With r2SCAN+rVV10, we obtain for Ca (111) deposited on rhombohedral InSe (0001) (remark: this method failed a lab check: work of separation) a work of separation of 2.03 J m-2.
With r²SCAN, we obtain for Sr3Ga3Ge2TaO14 (space group P321) (remark: signs depend on the cell's orientation) a second-order non-linear optical coefficient d11 of -1.05 pm/V.
With r2SCAN + SOC, we obtain for conduction electrons in ErZnAsO (space group P4/nmm) a maximum S²σ/τ at 300 K of 18 ×10¹⁰ W/(m K² s), a maximum S²σ/τ at 600 K of 58 ×10¹⁰ W/(m K² s) and a maximum S²σ/τ at 900 K of 100 ×10¹⁰ W/(m K² s).
With r²SCAN, we obtain for BaCaCuGe₂Si (space group Fmmm) a shortest Cu–Si distance of 2.25 Å, a shortest Cu–Ge distance of 2.39 Å, a shortest Ca–Ge distance of 3.30 Å and a shortest Ba–Ge distance of 3.41 Å.
Calculations on TiRe (100) deposited on Ca₃BiN (100) with r2SCAN+rVV10 yield a shortest film–substrate distance of 1.81 Å.
With r2SCAN+rVV10, we obtain for P63/mmc Lu(10-10) on Pnma MoGe2(100), fit 4 a work of separation of 3.54 J m-2, a shortest film–substrate distance of 2.74 Å and a contact potential difference Φ(Lu) − Φ(MoGe₂) of -1.24 eV.
With r2SCAN+U, we obtain for FeV₂O₆ (space group C2/c) a hull distance of 15 meV/atom and a density of 3.43 g/cm3.
With r2SCAN+U+rVV10, we obtain for V3O7 (space group Pmmn) an absolute difference between majority- and minority-spin VBM energies of 1.67 eV and a fully spin-polarised energy range at the bottom of the conduction band of 0.02 eV.
With r²SCAN, we obtain for Mn₈V₃CrIr₄ (space group Pm3̄m) (at the lattice parameters of Ti₈V₃CrIr₄) (remark: doubtful) an average DOS within approximately ±0.4 eV of the Fermi level of 0.836 states/eV per atom, a spin polarisation in the vicinity of the Fermi level of 10.49 % and a maximum site-projected spin moment of 3.628 μB.
Calculations on a neutral Te-on-Cd antisite (site 2 of 4) in ordered Cd₀.₅Zn₀.₅Se₀.₈₇₅Te₀.₁₂₅ (space group Pm) (calculated in a cell of 32 atoms) with HISS yield a theoretical width of the largest electronic gap close to E_F of 1.202 eV and a theoretical gap between the highest occupied and lowest unoccupied levels of 1.202 eV.
Calculations on NaInGa2I4 (space group P2/m) with HSE yield a theoretical direct band gap of 1.53 eV, a theoretical E_g^SOC of 1.47 eV and a theoretical smallest direct gap including spin–orbit coupling (SOC) of 1.47 eV.
With r²SCAN, we obtain for In2Se2TeS (space group Cm) (1 + 1 superlattice) (remark: doubtful) a reciprocal of the direction-averaged inverse hole effective mass of 0.385 m0.
Calculations on ZnCrO(PO4) (space group C2/c) with r2SCAN+U yield an E_form of -2.27 eV atom⁻¹.
Calculations on SrMg2Zn (space group P4/nmm) with r²SCAN yield an avg. Bader charge (Sr) of 1.25 e, an avg. Bader charge (Mg) of 0.57 e and an avg. Bader charge (Zn) of -2.39 e.
Calculations on a (101) slab of NdZnAsO (space group P4/nmm) (Nd-terminated, with ZnO beneath) with r²SCAN yield an outward relaxation of surface Nd atoms relative to the slab center of -0.21 Å.
Calculations on the (10-11) surface of BaSrNi4Ge2 (space group P-6m2) (ending in half a plane of Ni over Ni and Sr and, on the other side, ending in half a plane of Ni over Ge) with r²SCAN yield an avg. surface energy γ_s of 1.22 J m-2 and a directionally averaged mean tensile surface stress f of 0.6 N/m.
With r²SCAN, we obtain for Ca2AgZnF8 (space group P-1) a cell volume per atom of 13.1 Å^3/atom.
Calculations on Sr2PtCu3Ga4 (space group P-4m2) with r²SCAN yield a Ga 4p electron count per atom (filled states) of 2.5 and a normalized first moment of the occupied Ga 4p projected density of states about E_F of -2.59 eV.
Calculations on La₃Y₂LuO₉ (space group P3m1) (biaxially strained by -1.5% in the (101̄0) plane) with r²SCAN yield an elastic strain energy of 2.168 meV/atom and a half-trace of the in-plane stress tensor (compression negative) of -1.475 GPa.
With r2SCAN + SOC, we obtain for C18H32Cl2N2O4 (space group P-1) a hole-band spin splitting of 0.00 meV, a coefficient α of the SOC-induced valence-band spin splitting of 0.00 eV Å, a conduction-band spin splitting of 0.00 meV and a CB spin-splitting coefficient α of 0.00 eV Å.
Calculations on PbZnS₂O₈ (space group P3̄) with GGA-PBEsol yield a Debye temperature derived from elastic moduli of 337.4 K.
Calculations on Cu₂ZnSiTe₂S₂ (space group C2) with r2SCANh yield an ε_s of 10.1.
With r2SCAN+rVV10, we obtain for K2Tl2SnBr6 (space group C2/m) an energy spacing of the two uppermost valence bands of 0.72 eV.
With r2SCAN+rVV10, we obtain for Na₂Cu(C₅O₅)₂·6H₂O (space group P1̄) a m_e* at 5° from b of 6.5 m0.